## C10H13NO5 in P-1
r2SCAN+rVV10 results
electron effective mass m*: 6.40 m_e

## La2(SeO3)3 in Pnma
r2SCAN results
electron effective mass m*: 2.90 m_e

## LiGeBr3 in R3c
r2SCAN+rVV10 results
electron effective mass m*: 0.98 m_e

## SrTa2O6 in P-31m, (10-10)-plane biaxial strain: +1.2%
HSE06 results
remark: doubtful
electron effective mass m*: 1.44 m_e

## NaNbS2 in P-6m2, (0001)-plane biaxial strain: -2%
LDA+SOC results
electron effective mass m*: 0.47 m_e

## Cd2Zn3Te2O3 in P1
r2SCAN results
electron effective mass m*: 0.10 m_e

## C16H8N2 in P-1, at 1 GPa
LDA results
electron effective mass m*: 1.99 m_e

## CsK2TaPo4 in I-42m
r2SCAN+rVV10 results
electron effective mass m*: 0.84 m_e